{"compound": "Ca(HF₂)F", "space_group": "Cmce, No. 64", "method": "r2SCAN", "principal EFG component V_zz at the Ca site [×10²¹ V/m²]": -3.01, "asymmetry parameter of the electric field gradient at Ca": 0.86, "magnitude of C_Q(Ca) [MHz]": 2.97, "highest Ca NQR frequency [MHz]": 0.586, "principal EFG component V_zz at the H site [×10²¹ V/m²]": 0.88, "asymmetry parameter of the electric field gradient at H": 0.11}
{"compound": "half-Heusler niobium iron antimonide", "method": "PET-OMat-S (machine-learned potential)", "volume [Å^3/atom]": 17.7}